RbZr3I4Br2 (P-1) by r2SCAN+D3 → net moment per formula unit 0.00 μB
Y2CdSeS3 (No. 166) by r2SCAN+D4 → net moment per formula unit 0.00 μB
Y3Te2S (No. 164) by vdW-DF-cx → net moment per formula unit 0.00 μB
MnInF4 (P-1) by r2SCAN+U → net moment per formula unit 0.00 μB